| Crystal | Space group | Case | Functional | Volume per atom [Å^3/atom] |
|---|---|---|---|---|
| ZrBa2GeO6 | P4/mmm | ordered, space group P4/mmm, 33% unlike pairs | N12 | 13.2 |